Computed values

formula	symmetry	theory	elastic shear modulus [GPa]	modulus of elasticity [GPa]	Poisson's ratio (μ)	D_calc [g/cm3]	hydrostatic bulk modulus [GPa]	universal elastic anisotropy (A_U)
Ti2PdPtAl2	P-6m2	r²SCAN	56.9	152	0.34	8.15	154	0.90
Y₆C₂S	C2/m	r²SCAN	34.8	88.5	0.27	4.51	63.9	1.5